Calculated properties

Crystal; Symmetry; Functional; Result
monoclinic CdPbSe2; Cm; r2SCAN+rVV10; conventional cell volume (Z = 2) 218.2 Å³
rhombohedral H6LuOs; R-3m; MACE-MPA-0 (machine-learned potential); "cell volume (hexagonal axes, 24 atoms) 187.3 Å³; volume per atom 7.805 Å³"
TaCoRu2; P4/mmm; r2SCAN; "volume of the conventional unit cell (4 atoms) 55.16 Å³; volume per atom 13.79 Å³"
rhombohedral BBe13Fe2; R-3m; r2SCAN; conventional cell volume (hexagonal axes, 96 atoms) 761.3 Å³
orthorhombic AlInN5Sc2Y; Imm2; r2SCAN; "unit-cell volume (Z = 2) 235.6 Å³; volume per atom 11.78 Å³"
trigonal MgS; P3m1; PBEsol; "unit cell volume 631.1 Å³; number of atoms in the cell 28"
tetragonal Ag4Te4Ti; I-42m; optB88-vdW; "unit-cell volume 532.3 Å³; number of atoms in the cell 18"
tetragonal AlCd2N4P; I-4; r2SCANh; "unit-cell volume (Z = 2) 189.9 Å³; volume per atom 11.87 Å³"